First-principles data

Task: estimate the r2SCAN result for IrNb3S6 (P6322).
Answer: density 6.36 g/cm³, energy above competing phases 29 meV/atom, cohesive energy 5.54 eV/atom and states at Fermi level 0.24 per eV per atom

Q: What does r2SCAN+U+rVV10 give for Ti2LiCl6 (C2, no. 5)?
A: The density is 2.64 g/cm³ and the energy above competing phases is 29 meV/atom.

Task: estimate the r2SCAN result for MnCoCu2S4 (I-42m, no. 121).
Answer: density 4.26 g/cm³, energy above competing phases 48 meV/atom, cohesive energy 3.99 eV/atom and states at Fermi level 0.47 per eV per atom

Task: estimate the r2SCAN result for RuCuBa4O8 (C2/m, no. 12).
Answer: density 6.49 g/cm³, cohesive energy 5.13 eV/atom and states at Fermi level 0.20 per eV per atom

Q: What does r2SCAN give for ThSiTe (I4/mmm)?
A: The density is 7.97 g/cm³, the energy above competing phases is 32 meV/atom, the cohesive energy is 5.30 eV/atom and the states at Fermi level is 0.20 per eV per atom.
Experiment gives ThSiTe (tetragonal) a density of 8.07 g/cm³ (powder, calculated from X-ray cell).

Task: estimate the r2SCAN result for NaCr2O4 (Fd-3m).
Answer: density 4.16 g/cm³, energy above competing phases 95 meV/atom, cohesive energy 4.96 eV/atom and states at Fermi level 0.63 per eV per atom

Q: What does r2SCAN give for AgYS2 (R-3m, no. 166)?
A: The density is 5.05 g/cm³ and the energy above competing phases is 38 meV/atom.

Task: estimate the r2SCAN+rVV10 result for PtCaF6 (R-3, no. 148).
Answer: density 5.21 g/cm³, energy above competing phases -84 meV/atom and cohesive energy 4.31 eV/atom
When it is measured, the density is 4.86 g/cm³ (LiSbF6 type, powder).

Q: What does r2SCAN+rVV10 give for In3Zn2Li2P5 (I-4m2, no. 119)?
A: The density is 4.36 g/cm³, the energy above competing phases is 20 meV/atom and the cohesive energy is 3.17 eV/atom.

Task: estimate the r2SCAN+U result for CrMn4O8 (Cm, no. 8).
Answer: density 4.85 g/cm³

Q: What does r2SCAN+rVV10 give for AlCdSiAs3 (C2221, no. 20)?
A: The density is 4.66 g/cm³, the energy above competing phases is 17 meV/atom and the cohesive energy is 3.49 eV/atom.

Q: What does r2SCAN+D4 give for Nb3I8 (P3m1)?
A: The density is 5.83 g/cm³ and the energy above competing phases is 8 meV/atom.
In the lab, Nb3I8 (β, R-3m) shows a density of 6.171 g/cm³ (X-ray density).

Q: What does r2SCAN give for BiY3O6 (Ia-3, no. 206)?
A: The density is 6.14 g/cm³, the energy above competing phases is 40 meV/atom and the cohesive energy is 6.36 eV/atom.

Task: estimate the r2SCAN+rVV10 result for HfNiBaSe3 (Cmcm, no. 63).
Answer: density 7.48 g/cm³, cohesive energy 5.17 eV/atom and states at Fermi level 0.155 per eV per atom

Task: estimate the r2SCAN+U result for CuFe3O6 (R3).
Answer: density 5.46 g/cm³ and energy above competing phases 21 meV/atom

Task: estimate the r2SCAN result for AuCsO2 (Cmcm, no. 63).
Answer: density 6.09 g/cm³, energy above competing phases -102 meV/atom and cohesive energy 3.34 eV/atom